Calculated properties

PBEsol+DMFT gives hexagonal BaRh₃Ni₂ (P6/mmm, #191) a Sommerfeld constant of 26.718 mJ/(mol K²).
PBEsol+DMFT gives Sr8Ir4CoCu3 (R3m) a Sommerfeld constant of 67.09 mJ/(mol K²).
DFT-r2SCAN gives tetragonal Y₂Cu₃Ga₄Al (P4̄m2, #115) a hull distance of 16 meV per atom, a cohesive energy Ec of 4.02 eV/atom, a total density of states (TDOS) at EF of 0.32 per eV per atom, a γ_bare of 7.5 mJ/(mol K²) and a D_calc of 6.52 g/cm^3.
DFT-r2SCAN gives monoclinic CaAg₂Ga₃ (C2/m, #12) a hull distance of 115 meV per atom, a cohesive energy Ec of 2.95 eV/atom, a total density of states (TDOS) at EF of 0.33 per eV per atom, a γ_bare of 4.74 mJ/(mol K²) and a D_calc of 6.63 g/cm^3.
PBEsol+DMFT gives tetragonal TiSi (P4/mmm, #123) a Sommerfeld constant of 2.722 mJ/(mol K²).
PBEsol+DMFT gives cubic Co₄InS₈(001) (F4̄3m, #216) (4.8-Å-thick slab) a Sommerfeld constant of 64.19 mJ/(mol K²).
DFT-r2SCAN gives triclinic Bi₃IrO₇ (P1̄, #2) a hull distance of 0.0 meV per atom, a cohesive energy Ec of 4.25 eV/atom, a total density of states (TDOS) at EF of 0.10 per eV per atom, a γ_bare of 2.5 mJ/(mol K²), a D_calc of 9.69 g/cm^3 and a DFT+SOC formation energy of -1.060 eV/atom.
DFT-r2SCAN gives rhombohedral ZnGeF₆ (R3̄, #148) a vibrational contribution to the entropy at 50 K of 12.0 J/(mol K), a vibrational contribution to the entropy at 100 K of 45.6 J/(mol K), a vibrational contribution to the entropy at 200 K of 116.8 J/(mol K), a vibrational contribution to the entropy at 298 K of 176.0 J/(mol K), a vibrational contribution to the entropy at 600 K of 299.2 J/(mol K) and a vibrational contribution to the entropy at 1000 K of 397.6 J/(mol K).